formula, space group, case, functional, remark, result
NaMoTl2F6, Fm-3m, "+2% biaxial strain in the (111) plane, other dimensions held", GGA-PBEsol, -, lowest optical phonon frequency at Γ (imaginary shown as negative) -45.03 cm-1
NaGeO₆I, P312, -, r²SCAN, -, lowest optical phonon frequency at Γ (imaginary shown as negative) 161.9 cm-1
Ag₄HgGe₂Te₇, Cc, -, MACE-MPA-0+D3(BJ) (machine-learned potential), -, lowest optical phonon frequency at Γ (imaginary shown as negative) 15.00 cm-1
WGe₅C₆, C222, -, PET-OMat-S (machine-learned potential), -, lowest optical phonon frequency at Γ (imaginary shown as negative) 135.6 cm-1
Hf₂SiO, P6₃/mmc, -, GGA-PBEsol, -, lowest optical phonon frequency at Γ (imaginary shown as negative) 60.60 cm-1
Ta2Ru, P-3m1, -, HSE, -, lowest optical phonon frequency at Γ (imaginary shown as negative) 140.2 cm-1
Ir5Tl, Cmmm, on the lattice of Pt5Tl, r²SCAN, -, lowest optical phonon frequency at Γ (imaginary shown as negative) 45.76 cm-1
LiNa2BiBr6, R3, -, PET-MAD-S 1.6 (machine-learned potential), -, lowest optical phonon frequency at Γ (imaginary shown as negative) 36.16 cm-1
SrHfF₆, Fm3̄m, -, r²SCAN, -, lowest optical phonon frequency at Γ (imaginary shown as negative) 20.75 cm-1; one-third of the trace of the high-frequency dielectric tensor 1.819; direction-averaged n(0) 1.349; ne − no 0.000
NbSiP, P4/nmm, under +1.5% shear between [001] and [110], PET-OMAD-S (machine-learned potential), -, lowest optical phonon frequency at Γ (imaginary shown as negative) 142.2 cm-1
ZrV₂O₄, Imma, lattice parameters set to TiV₂O₄ values, MACE-MPA-0 (machine-learned potential), doubtful, lowest optical phonon frequency at Γ (imaginary shown as negative) 123.6 cm-1
LaAgCdSb2, P3m1, at 2 GPa, GGA-PBEsol, -, lowest optical phonon frequency at Γ (imaginary shown as negative) 44.95 cm-1
HP1-silicon(IV) sulfide, -, under an applied pressure of 2 GPa, LDA, -, lowest optical phonon frequency at Γ (imaginary shown as negative) 89.14 cm-1
MgS₂, Pnnm, -, PET-OMAD-S (machine-learned potential), -, lowest optical phonon frequency at Γ (imaginary shown as negative) 79.99 cm-1; isotropic average of the lattice thermal conductivity tensor at 300 K 8.871 W/m·K; average κL at 300 K (isotopically pure) 9.012 W/m·K
α-aluminum orthoarsenate, -, +0.75% equibiaxial strain in (0001), HSE, -, lowest optical phonon frequency at Γ (imaginary shown as negative) 45.46 cm-1
LaSc₃S₄, Pm3̄m, "ε_biax = +1.5% in the (001) plane, all other strains zero", MACE-MPA-0 (machine-learned potential), -, lowest optical phonon frequency at Γ (imaginary shown as negative) 36.52 cm-1
ScAl₂B₂N₅, Imm2, lattice parameters set to GaAl₂B₂N₅ values, r²SCAN, -, lowest optical phonon frequency at Γ (imaginary shown as negative) 125.7 cm-1
ordered In₀.₂Ga₀.₈As, I4̄, -, r²SCAN, -, lowest optical phonon frequency at Γ (imaginary shown as negative) 81.35 cm-1; isotropic average of the lattice thermal conductivity tensor at 300 K 21.88 W/m·K; κL perpendicular to c at 300 K 21.79 W/m·K; κph ∥ c at 300 K 22.06 W/m·K; average κL at 300 K (isotopically pure) 22.08 W/m·K
RbMgSbI₆, P312, -, r²SCAN, -, lowest optical phonon frequency at Γ (imaginary shown as negative) 24.72 cm-1; one-third of the trace of the high-frequency dielectric tensor 4.013; direction-averaged n(0) 2.003; ne − no -0.274
Mg3ZnS3Te, R3m, -, PET-MAD-S 1.6 (machine-learned potential), -, lowest optical phonon frequency at Γ (imaginary shown as negative) 86.96 cm-1
TiIr₇, Fm3̄m, -2% equibiaxial strain in (001), GFN1-xTB (tight binding), -, lowest optical phonon frequency at Γ (imaginary shown as negative) 83.33 cm-1
LaTi₂Zn₄, I4/mmm, -, GGA-PBEsol, -, lowest optical phonon frequency at Γ (imaginary shown as negative) 103.7 cm-1; basal-plane ρe-ph at 300 K 35.28 μΩ-cm; c-axis electron-phonon resistivity at 300 K 15.30 μΩ-cm; λ 0.274; electron MFP at 300 K 5.881 nm
Y₅InN₆, P2/m, "ε_biax = +2.4% in the (010) plane, all other strains zero", GGA-PBEsol, -, lowest optical phonon frequency at Γ (imaginary shown as negative) 60.76 cm-1
V7Cr, I4/mmm, "+3% biaxial strain in the (001) plane, other dimensions held", HSE, -, lowest optical phonon frequency at Γ (imaginary shown as negative) 18.05 cm-1
V₄ZnAlN₂, P6̄m2, -, GGA-PBEsol, -, lowest optical phonon frequency at Γ (imaginary shown as negative) 97.39 cm-1; basal-plane ρe-ph at 300 K 23.14 μΩ-cm; c-axis electron-phonon resistivity at 300 K 43.17 μΩ-cm; λ 0.352; electron MFP at 300 K 4.666 nm
Zn₂HfO₄, Imma, -, r²SCAN, -, lowest optical phonon frequency at Γ (imaginary shown as negative) 47.41 cm-1
BaSrCdAs2, Cmc21, -3% biaxial strain in the (001) plane, HSEsol, -, lowest optical phonon frequency at Γ (imaginary shown as negative) 63.85 cm-1
V2In, I4/mmm, -3% biaxial strain in the (001) plane, HSE, -, lowest optical phonon frequency at Γ (imaginary shown as negative) 167.8 cm-1
SrLa₂Hg₃, P4/mmm, under +4.5% shear between [100] and [001], r²SCAN, -, lowest optical phonon frequency at Γ (imaginary shown as negative) 36.85 cm-1
Ca₂Zn₂SiAl, P6̄m2, -, PET-OMAD-S (machine-learned potential), -, lowest optical phonon frequency at Γ (imaginary shown as negative) 33.62 cm-1
InGa₂P₂As, I4̄m2, under an applied pressure of 1 GPa, GFN1-xTB (tight binding), -, lowest optical phonon frequency at Γ (imaginary shown as negative) 60.19 cm-1
ordered AlSe₀.₅S₀.₅, P2/m, -, r²SCAN, -, lowest optical phonon frequency at Γ (imaginary shown as negative) 64.92 cm-1